cubic PdCdAs in F$\bar{4}$3m was studied in r²SCAN, where its cell volume V (12 atoms) equals 237.1 Å³.

monoclinic HfTi$_{2}$GeO$_{8}$ in P2/m was studied in HSE, where its cell volume V (Z = 1) equals 126.7 Å³ and its volume per atom equals 10.56 Å³.

Within r²SCAN, orthorhombic AgAl in Cmmm is found to have a cell volume V (12 atoms) of 230.7 Å³ and a volume per atom of 19.23 Å³.

tetragonal LiLaZn$_{4}$Ge$_{4}$ in P4mm was studied in PET-OMAD-S (machine-learned potential), where its cell volume V (10 atoms) equals 187.1 Å³ and its volume per atom equals 18.71 Å³.

orthorhombic Pr$_{2}$SOTe in F222 was studied in GGA-PBEsol, where its cell volume V (20 atoms) equals 472.6 Å³.

1T-vanadium diselenide was studied in r²SCAN+D3(BJ), where its cell volume V equals 60.89 Å³ and its number of formula units Z equals 1.

tetragonal VPt in P4/mmm was studied in r²SCAN, where its cell volume V equals 28.00 Å³ and its number of atoms in the cell equals 2.

Within rev-vdW-DF2, tetragonal CaAgSi$_{3}$ in I4mm is found to have a cell volume V of 188.1 Å³ and a number of atoms in the cell of 10.